Simulation summary

When rhombohedral NbTiCN (R3m) is calculated with AM05, the cell volume (hexagonal axes) is 123.4 Å³, the number of formula units Z is 3 and the volume per atom is 10.28 Å³.